DFT results

| Formula | Symmetry | Case | expt. | Method | Remark | Result |
|---|---|---|---|---|---|---|
| Bi3O4F | P2/c | - | - | DFT (r2SCAN) | - | hydrostatic bulk modulus 32.1 GPa |
| SrLa2Mn6Ge6 | I4/mmm | - | - | r2SCAN, harmonic | - | lowest optical phonon at Γ (negative if imaginary) by r2SCAN 54 cm⁻¹; highest phonon at Γ without the LO shift by r2SCAN 235 cm⁻¹; lowest phonon among the waves that double the cell (negative if imaginary) by r2SCAN 29 cm⁻¹; most imaginary phonon (negative, or 0 if there is none) by r2SCAN 0 cm⁻¹; top of the phonon spectrum by r2SCAN 238 cm⁻¹; mean phonon frequency by r2SCAN 155 cm⁻¹ |
| Sb2O2S | P21/m | - | - | r2SCAN+rVV10 | - | electron effective mass 0.87 m_e |
| MnRhTiO6 | P-31c | - | - | r2SCAN+U | - | nearest neighbours (Mn–O) 1.92 Å; nearest neighbours (Ti–O) 1.95 Å; nearest neighbours (Rh–O) 1.98 Å |
| wurtzite cadmium sulfide | - | Cl_S | CdS (P63mc): defect level below the conduction band = 32.7 meV (for Cl, donor, S site), defect level below the conduction band = 0.03 eV (single crystal, for Cl, donor) | r2SCAN+rVV10 with HSE06 band edges | further charges may be stable | transition level above valence band (+1/0) 2.20 eV; transition level below conduction band (+1/0) 0.03 eV |
| TiGe2O6 | C2/c | Ti_i, in the growth that favours it most | - | r2SCAN with HSE06 band edges | further charges may be stable | formation energy with Fermi level in mid gap -0.28 eV |
| Hf2FeNi9 | P4/mmm | - | - | DFT (r2SCAN) | - | states at the Fermi level 0.31 per eV per atom |
| VNiB | Cmcm | - | - | DFT (r2SCAN) | - | field gradient Vzz (V) 0.77 ×10²¹ V/m²; field gradient's asymmetry (V) 0.82; quadrupole coupling size (V) 0.964 MHz; highest NQR line (V) 0.192 MHz; field gradient Vzz (Ni) 1.34 ×10²¹ V/m²; field gradient's asymmetry (Ni) 0.02 |
| Ca4Ir | I41/amd | - | - | DFT (r2SCAN) | - | daylight through a 10 nm film 50 %; width of hyperbolic range 0.00 eV; mean interband ε2 from 800 to 2500 nm 32 |
| LaNiAgGe2 | I-4m2 | - | - | DFT (r2SCAN) | - | interband ε2 (0.5 eV) 25; interband ε2 (0.75 eV) 27; interband ε2 (1 eV) 17; interband ε2 (1.25 eV) 12; interband ε2 (1.5 eV) 13; interband ε2 (2 eV) 14 |
| TaWMo2S8 | Cm | -1.2% biaxial strain in the (100) plane | - | r2SCAN+D3(BJ) | - | density of states within about 0.4 eV of the Fermi level 0.255 states/eV per atom; energy relative to the unstrained cell 5.023 meV/atom; mean in-plane stress, positive in tension -3.576 GPa |
| Na3TiCl6 (sodium hexachlorotitanate(III)) | P21/c | - | - | r2SCAN+U | - | highest phonon frequency 347 cm-1; highest longitudinal phonon frequency at gamma 347 cm-1; mean phonon frequency 155 cm-1; Debye temperature of the mean phonon frequency 297 K; widest phonon gap 36 cm-1; zero point energy 28.8 meV/atom |
| La2CoNi | P21/m | - | - | DFT (r2SCAN) | - | nearest neighbours (Co–Ni) 2.41 Å; nearest neighbours (La–Ni) 2.93 Å |
| PrSi2P6 | Cmc21 | - | - | DFT (r2SCAN) | - | electrons per atom (filled shells, Pr 5d) 1.9; band centre from the valence band top (filled shells, Pr 5d) -2.67 eV; electrons per atom (filled shells, Si 3p) 2.4; electrons per atom (filled shells, P 3p) 3.6; band centre from the valence band top (filled shells, P 3p) -3.50 eV |
| RuCoAl | Cmcm | +1.6% biaxial strain in the (001) plane | - | rMGGAC | - | density of states within about 0.2 eV of the Fermi level 0.586 states/eV per atom; spin polarisation near the Fermi level -45.63 %; largest spin moment on one atom 2.183 μB |
| Cu2HgSnSe3S | Cm | - | - | DFT (r2SCAN) | - | rms displacement at 298 K (Sn, a) 0.111 Å; rms displacement at 298 K (Sn, b) 0.103 Å; rms displacement at 298 K (Sn, c) 0.106 Å; rms displacement at 298 K (Se, a) 0.118 Å; rms displacement at 298 K (Se, b) 0.107 Å; rms displacement at 298 K (Se, c) 0.116 Å |
| ZrNb2Co9 | R-3m | - | - | DFT (r2SCAN) | - | plasma frequency 2.61 eV; rms Fermi velocity 1.75 ×10⁵ m/s; resistivity times mean free path 14.5 ×10⁻¹⁶ Ω m²; lowest plasma frequency 2.41 eV; highest plasma frequency 2.71 eV; resistivity times mean free path along best axis 13.6 ×10⁻¹⁶ Ω m² |
| ZnRuO4 | P2/c | (101) surface | - | DFT (r2SCAN) | - | work function 6.38 eV |
| Y6Sb2As3Te | C2/m | - | - | r2SCAN+rVV10 | - | colour CIELAB (L*) 66; colour CIELAB (a*) 0.00; colour CIELAB (b*) 0.00; colour CIELAB (C*) 0.00 |
| W2CrRh9 | P4/mmm | - | - | DFT (r2SCAN) | metallic, and in good metals electrons carry most of the heat | bulk over shear modulus 1.67; longitudinal sound speed 6.06 km/s; transverse sound speed 3.50 km/s; mean sound speed 3.88 km/s; Debye temperature 480 K; minimum lattice thermal conductivity 1.3 W/(m K) |
| Pd2AgBi2 | Immm | - | - | DFT (r2SCAN) | - | absorption of a small sphere in water (400 to 700 nm) 15 μm²/μm³; absorption of a small sphere in water (700 to 1350 nm) 4.0 μm²/μm³ |
| spinel CoRh2S4 | - | (110) slab, CoRhS2 termination above S, from the bulk band edges | - | DFT (r2SCAN) | - | surface electron affinity 5.18 eV |
| spurrite (Ca5Si2O8(CO3)) | - | (010) slab, half a layer of Ca4O2 termination above CaO2, CaO4, O2C, SiO, Ca2Si2O2, SiO, O2C, CaO4, CaO2, Ca4O2 and CaO2, from the bulk band edges | - | hybrid DFT (HSE06) | - | surface electron affinity -0.56 eV |
| CoRuP | Pnma | - | - | DFT (r2SCAN) | - | quadrupole coupling size (Ru) 49.1 MHz; highest NQR line (Ru) 13.4 MHz; field gradient Vzz (P) 1.59 ×10²¹ V/m²; field gradient's asymmetry (P) 0.52 |
| Mn2GaB6 | R-3m | on the lattice of Al2GaB6 | - | DFT-PBEsol | - | magnetic moment 0.60 μB/atom |
| Ti2NiSi2 | C2/m | - | - | DFT (r2SCAN) | - | interband ε2 (3 eV) 13; interband ε2 (5 eV) 9.4 |
| wurtzite gallium phosphide | P63mc | at 1 GPa | GaP (sphalerite, F-43m) at ambient pressure: refractive index = 3.37; GaP (zincblende, F-43m) at ambient pressure: electronic permittivity = 9.07 (300 K) | PBEsol+D4 | - | lowest optical phonon at the zone centre (negative if imaginary) 70.94 cm⁻¹; mean electronic relative permittivity 10.23; long-wavelength refractive index (mean over directions) 3.198 |
| ordered Ga0.5Al0.5P | R3m | Mg_Ga, in the growth that favours it most | - | r2SCAN with HSE06 band edges | - | formation energy with Fermi level at valence band top (charge 0) 1.68 eV; formation energy with Fermi level at valence band top (charge -1) 1.74 eV |
| LiGaS2 | P-4m2 | - | - | DFT-PBEsol | doubtful | hole mass (harmonic mean over directions) 0.644 m_e |
| BN (boron nitride) | F-43m | Si_B-V_B associate | - | hybrid DFT (HSE06) | - | transition level above valence band (+1/0) 1.13 eV; transition level below conduction band (+1/0) 4.66 eV; transition level above valence band (0/-1) 2.12 eV; transition level below conduction band (0/-1) 3.67 eV; transition level above valence band (-1/-2) 3.02 eV; transition level below conduction band (-1/-2) 2.77 eV |
| Li2CrUS4 | P2/m | - | - | DFT (r2SCAN) | - | nearest neighbours (Cr–S) 2.53 Å; nearest neighbours (Li–S) 2.61 Å; nearest neighbours (U–S) 2.69 Å |
| NbIrSn | F-43m | p-type carriers | - | HSE06 + spin-orbit coupling | - | Seebeck coefficient at 900 K (doping 1e+18 per cm³) 780 μV/K; Seebeck coefficient at 900 K (doping 1e+19 per cm³) 612 μV/K; Seebeck coefficient at 900 K (doping 1e+20 per cm³) 415 μV/K; Seebeck coefficient at 900 K (doping 1e+21 per cm³) 229 μV/K |